DFT results

DFT-r2SCAN run on NpRh3Zn2 in P-3m1 finished: average vacancy-set energy = 1.07 eV
DFT-r2SCAN run on MnGa2 in #2 finished: average vacancy-set energy = 0.82 eV
DFT-r2SCAN run on Nb10ZnAl4 in P2/m finished: average vacancy-set energy = 2.70 eV
DFT-r2SCAN run on CaMg11Al in #12 finished: average vacancy-set energy = 0.84 eV
DFT-r2SCAN run on Sr11Mg2Si10 in C2/m finished: average vacancy-set energy = 1.12 eV